Calculated properties

According to r2SCAN, tetragonal PtSrN in I4/mmm has a volumetric mass density of 8.56 g/cm³, a formation energy with respect to competing phases of 135 meV atom⁻¹, a cohesive energy of 4.78 eV/atom and an electronic density of states at the Fermi level N(EF) of 0.35 per eV per atom.
At the r2SCAN level, hexagonal PbHgDy in P6̄2m shows a volumetric mass density of 11.83 g/cm³ and an electronic density of states at the Fermi level N(EF) of 0.698 per eV per atom.
According to r²SCAN+U, monoclinic CoMg₅O₆ in C2/m has a volumetric mass density of 4.09 g/cm³ and a formation energy with respect to competing phases of 2 meV atom⁻¹.
According to PBE, cubic bismuth trifluoride has a volumetric mass density of 9.12 g/cm³, a formation energy with respect to competing phases of 269 meV atom⁻¹ and a cohesive energy of 3.65 eV/atom. As measured, it has a density of 8.3 g/cm³ (cubic, 298 K). As measured, BiF3 (phase not stated) has a cohesive energy of 3.47 eV per atom (heats of formation).
According to PBE, Ni7Ga8 in R3 has a volumetric mass density of 8.02 g/cm³, a formation energy with respect to competing phases of 42 meV atom⁻¹, a cohesive energy of 3.98 eV/atom and an electronic density of states at the Fermi level N(EF) of 0.42 per eV per atom.
At the r²SCAN+rVV10 level, gamma′-vanadium pentoxide in Pnma shows a volumetric mass density of 3.29 g/cm³, a formation energy with respect to competing phases of 28 meV atom⁻¹ and a cohesive energy of 5.92 eV/atom. In the lab, V2O5 (Pmmn) shows a density of 3.36 g/cm³ (293 K) and a cohesive energy of 5.56 eV per atom.
According to PBEsol, cubic rhodium (Rh) in Fm3̄m has a volumetric mass density of 12.66 g/cm³, an average nearest-neighbor distance ⟨dNN⟩ of 2.673 Å, a length of lattice vector a of 3.780 Å and a mean distance between the rhodium site and the 12 closest atoms of 2.673 Å. Experiment gives Rh (Fm-3m) a density of 12.42 g/cm³ (initial density of shock-test samples) and a = 3.796 Å (fcc, 293 K).
At the r2SCAN level, orthorhombic Ta₃LaSr₂O₁₁ in Immm shows a volumetric mass density of 7.04 g/cm³, a formation energy with respect to competing phases of 24 meV atom⁻¹ and a cohesive energy of 7.06 eV/atom.
At the r2SCAN level, tetragonal InSr₂ in I4/mmm shows a volumetric mass density of 3.92 g/cm³ and an electronic density of states at the Fermi level N(EF) of 0.728 per eV per atom.
At the r2SCAN level, rhombohedral Pd₃Ni₃Fe₂ in R3̄m shows a volumetric mass density of 9.85 g/cm³, a cohesive energy of 4.52 eV/atom and an electronic density of states at the Fermi level N(EF) of 0.624 per eV per atom.
According to r2SCAN, orthorhombic Tl₃Mg in Imm2 has a volumetric mass density of 9.67 g/cm³, a formation energy with respect to competing phases of 49 meV atom⁻¹, a cohesive energy of 1.96 eV/atom and an electronic density of states at the Fermi level N(EF) of 0.44 per eV per atom.
According to r²SCAN+rVV10, trigonal Cs₂Ge₂Br₃Cl₃ in P3m1 has a volumetric mass density of 3.67 g/cm³, a formation energy with respect to competing phases of 42 meV atom⁻¹ and a cohesive energy of 3.18 eV/atom.
At the r²SCAN+rVV10 level, orthorhombic Be₂K₂GeSe in Imm2 shows a volumetric mass density of 2.97 g/cm³, a formation energy with respect to competing phases of 261 meV atom⁻¹ and a cohesive energy of 3.12 eV/atom.
According to r2SCAN, tetragonal Pt₂IrV in P4/mmm has a volumetric mass density of 18.23 g/cm³, a formation energy with respect to competing phases of 60 meV atom⁻¹, a cohesive energy of 6.26 eV/atom and an electronic density of states at the Fermi level N(EF) of 0.93 per eV per atom.
At the PBE level, Cs2Al2S3Br2 in P-1 shows a volumetric mass density of 2.87 g/cm³, a formation energy with respect to competing phases of 2 meV atom⁻¹ and a cohesive energy of 3.64 eV/atom.
At the r2SCAN level, tetragonal GaNiMn in P4/nmm shows a volumetric mass density of 7.29 g/cm³, a formation energy with respect to competing phases of 108 meV atom⁻¹, a cohesive energy of 3.83 eV/atom and an electronic density of states at the Fermi level N(EF) of 0.37 per eV per atom.
At the r²SCAN+rVV10 level, monoclinic sodium tellurite (Na₂TeO₃) in Cc shows a volumetric mass density of 4.23 g/cm³ and a cohesive energy of 3.82 eV/atom.
At the PBE level, L12 Mn₃Ge in Pm3̄m shows a volumetric mass density of 7.78 g/cm³, a formation energy with respect to competing phases of 38 meV atom⁻¹, a cohesive energy of 3.91 eV/atom and an electronic density of states at the Fermi level N(EF) of 0.71 per eV per atom.
According to r²SCAN+D3, Mg(OH)Cl in P63mc has a volumetric mass density of 2.55 g/cm³ and a formation energy with respect to competing phases of -22 meV atom⁻¹.
At the r²SCAN+rVV10 level, rhombohedral CdNa₄As₂ in R3̄m shows a volumetric mass density of 3.02 g/cm³, a formation energy with respect to competing phases of 34 meV atom⁻¹ and a cohesive energy of 2.20 eV/atom.
According to r²SCAN+rVV10, orthorhombic SnCs₂As₂ in Ibam has a volumetric mass density of 4.52 g/cm³, a formation energy with respect to competing phases of -42 meV atom⁻¹ and a cohesive energy of 2.83 eV/atom.
According to r²SCAN+rVV10, monoclinic Nb₄TiSb₂Te₂ in C2/m has a volumetric mass density of 7.93 g/cm³, a cohesive energy of 5.15 eV/atom and an electronic density of states at the Fermi level N(EF) of 0.313 per eV per atom.
According to PBE, trigonal CoBaIO₆ in P312 has a volumetric mass density of 5.23 g/cm³, a formation energy with respect to competing phases of -11 meV atom⁻¹ and a cohesive energy of 4.21 eV/atom.
At the PBE level, monoclinic Ta₂LuO₅N in C2 shows a volumetric mass density of 8.99 g/cm³, a formation energy with respect to competing phases of 50 meV atom⁻¹ and a cohesive energy of 7.32 eV/atom.
At the r²SCAN+rVV10 level, tetragonal barium cyanamide (BaCN₂) in I4/mcm shows a volumetric mass density of 4.59 g/cm³, a formation energy with respect to competing phases of -424 meV atom⁻¹ and a cohesive energy of 5.87 eV/atom. As measured, BaCN2 (orthorhombic, Pn21a or Pnma) has a density of 3.11 g/cm³ (single crystal, X-ray density, X-ray diffraction).
According to r2SCAN, monoclinic BaP₂O₅F₂ in C2 has a volumetric mass density of 3.03 g/cm³ and a cohesive energy of 5.28 eV/atom.
According to r2SCAN, orthorhombic Li₂B₂O₃F₂ in Ccc2 has a volumetric mass density of 2.39 g/cm³, a formation energy with respect to competing phases of 76 meV atom⁻¹ and a cohesive energy of 5.62 eV/atom.
According to r²SCAN+U, tetragonal Co₂TlKO₄ in I4̄ has a volumetric mass density of 5.77 g/cm³.
According to r²SCAN+rVV10, tetragonal Tl₆SBr₄ in P4/mnc has a volumetric mass density of 7.55 g/cm³, a formation energy with respect to competing phases of -12 meV atom⁻¹ and a cohesive energy of 2.92 eV/atom.
According to PBEsol, Al3InN4 in Cm has a volumetric mass density of 4.493 g/cm³, an average nearest-neighbor distance ⟨dNN⟩ of 1.920 Å, a length of lattice vector a of 11.78 Å, a lattice parameter b of 3.206 Å, a c-axis lattice parameter of 5.574 Å and a lattice angle β of the conventional cell of 117.8 degrees.
According to r2SCAN, orthorhombic AlSiP₃ in Pnma has a volumetric mass density of 2.76 g/cm³, a formation energy with respect to competing phases of 12 meV atom⁻¹ and a cohesive energy of 4.06 eV/atom.
At the r2SCAN level, trigonal Hg₂MoP₂S₂ in P3m1 shows a volumetric mass density of 6.70 g/cm³, a formation energy with respect to competing phases of 26 meV atom⁻¹ and a cohesive energy of 3.14 eV/atom.